r²SCAN predicts that MnFeNi14 in P4/mmm has a magnetic moment of 16.57 μB/formula unit. r2SCAN+rVV10 predicts that La7Fe2Bi3 in Cmmm has a magnetic moment of 0.00 μB/formula unit.